Computed values

formula  symmetry  case  functional  remark  result  experiment
TiAuGa  F-43m  -  r2SCAN meta-GGA  -  stiffness coefficient c11 173 GPa; stiffness coefficient c12 112 GPa; stiffness coefficient c44 73.1 GPa  -
cubic magnesium stannide  -  Mg-site Co, under the most favorable growth conditions for the defect  r2SCAN with HSE06 band edges  further charges may be stable  formation energy (EF = Eg/2) 1.53 eV  -
Mg₃O₅Zn₂  R3̄m, #166  (0001) in-plane biaxial strain of +0.8%  rigid-ion Morse (force field)  -  total energy per atom referenced to zero strain 1.327 meV per atom; mean biaxial stress (tension positive) 2.811 GPa  -
As₄SSn₅  I4/mmm, #139  -  r2SCAN meta-GGA  -  average net Bader charge per Sn atom 0.80 e; average net Bader charge per As atom -0.74 e; average net Bader charge per S atom -1.03 e  -
BaInRhSr₂  P4/mmm, #123  -  r2SCAN meta-GGA  -  Re(ε) at 633 nm -1.1; optical dielectric constant (imaginary part, 633 nm) 10  -
BSeF  P21/m  -  r2SCAN+rVV10  -  effective mass of electrons along the crystallographic b axis 0.16 m0; effective mass mn* for electrons 3° away from the a axis 3.6 m0; effective electron mass at 3° to the ab-plane normal 16 m0  -
ZrSiO₄ (zirconium silicate)  I4₁/amd, #141  r2SCAN-optimized structure  G0W0@r2SCAN, plus r2SCAN's shift by spin-orbit coupling  -  calculated energy band gap 7.3 eV  band gap 6.5 eV (body-centred tetragonal, approximate)
Ba₂IrO₆Yb  Fm3̄m, #225  300 K  r2SCAN meta-GGA  -  frequency ω at which the normalized cumulative κL of 100 nm grains reaches 50% 118 cm⁻¹; frequency ω at which the normalized cumulative κL of 100 nm grains reaches 90% 218 cm⁻¹  -